Simulation summary

## Ti-Al-Sn compound Ti12Al3Sn (Pmmm)
r²SCAN results
N(EF) including spin-orbit coupling: 1.02 per eV per atom

## V-W-Fe compound V2WFe (Pmma)
r²SCAN results
spectral extent of optical hyperbolicity: 0.00 eV
average interband ε₂ between 800 and 2500 nm: 49

## neodymium rhodium germanide NdRhGe2 (Cmcm)
r²SCAN results
absorptive part of the interband relative permittivity at 3 eV: 11
absorptive part of the interband relative permittivity at 5 eV: 8.9

## potassium sodium rhenium hydride KNaReH9 (Pnma)
r²SCAN shifted to the HSE06 gap results
n (E ∥ a, λ = 589 nm): 1.79
refractive index along the b axis at 589 nm: 1.78
n (E ∥ c, λ = 589 nm): 1.79

## lanthanum scandium platinum oxide La2Sc2Pt2O (I4/mmm)
r²SCAN results
absorptive part of the interband relative permittivity at 0.5 eV: 72
absorptive part of the interband relative permittivity at 0.75 eV: 31
absorptive part of the interband relative permittivity at 1 eV: 22
absorptive part of the interband relative permittivity at 1.25 eV: 23
absorptive part of the interband relative permittivity at 1.5 eV: 17
absorptive part of the interband relative permittivity at 2 eV: 15

## lithium sulfide LiS8 (Cm)
r²SCAN results
E_form: -0.14 eV atom⁻¹

## sodium vanadium chloride NaV2Cl8 (C2/m)
r²SCAN+U+rVV10 results
calculated band gap: 0.00 eV

## scandium telluride ScTe (P4/nmm), neutral V(Te), Sc-rich limit, 32-atom supercell
PBEsol results
E_f: 0.93 eV